- AlN glass (atomic ratio Al:N = 50:50), V$_\text{Al}$ defect: HSE06 (remark: this method failed its lab check in oxides; a learned potential made the glass) standard deviation over sites of the transition level above valence band (-1/-2) 0.80 eV, standard deviation over sites of the transition level above valence band (-2/-3) 0.36 eV, standard deviation over sites of the transition level above valence band (-1/-3) 0.49 eV
- SiNO glass (atomic ratio Si:N:O = 40:40:20), Mo$_\text{Si}$ defect: HSE06 (remark: this method failed its lab check in oxides; a learned potential made the glass) standard deviation over sites of the transition level above valence band (+2/+1) 0.34 eV, standard deviation over sites of the transition level above valence band (+1/0) 0.48 eV, standard deviation over sites of the transition level above valence band (0/-1) 0.39 eV
- AlNO glass (atomic ratio Al:N:O = 42.9:14.3:42.9), Eu$_\text{Al}$ defect: HSE06 (remark: this method failed its lab check in oxides; a learned potential made the glass) standard deviation over sites of the transition level above valence band (0/-1) 0.49 eV
- NaSiO glass (atomic ratio Na:Si:O = 22.2:22.2:55.6), Cr$_\text{Si}$ defect: HSE06 (remark: this method failed its lab check; a learned potential made the glass; HSE06 spreads holes too much in silica) standard deviation over sites of the transition level above valence band (+1/0) 0.58 eV, standard deviation over sites of the transition level above valence band (0/-1) 0.45 eV, standard deviation over sites of the transition level above valence band (-1/-2) 0.46 eV
- amorphous La2Hf2O7, Y on La's site: HSE06 (remark: this method failed its lab check; a learned potential made the glass; the carrier often lies away from the defect) standard deviation over sites of the transition level above valence band (+1/0) 0.14 eV, standard deviation over sites of the transition level above valence band (0/-1) 0.24 eV